DFT results

PBEsol run on MgGa2SeS2Te (P1) (remark: without LO-TO splitting) finished: top zone-centre optical mode = 336 cm⁻¹
r2SCAN run on ErBi2O4I (P4/mmm, No. 123) (remark: without LO-TO splitting) finished: top zone-centre optical mode = 544 cm⁻¹
BEEF-vdW run on Rb2K2HgP2 (R-3m, No. 166) (remark: without LO-TO splitting) finished: top zone-centre optical mode = 296 cm⁻¹
r2SCAN+rVV10 run on ZnIn2Te3S (P1, No. 1) (remark: without LO-TO splitting) finished: top zone-centre optical mode = 288 cm⁻¹
r2SCAN run on BaCaZr2O6 (Imm2, No. 44) (remark: has imaginary modes; without LO-TO splitting) finished: top zone-centre optical mode = 783 cm⁻¹
PBEsol run on Si3C (Imm2) (remark: without LO-TO splitting) finished: top zone-centre optical mode = 657 cm⁻¹
PBEsol run on In3GaAl2Sb6 (Pmm2, No. 25) (remark: without LO-TO splitting) finished: top zone-centre optical mode = 303 cm⁻¹
r2SCAN run on Ca2GaGeN (P2_1/m, No. 11) (remark: without LO-TO splitting) finished: top zone-centre optical mode = 661 cm⁻¹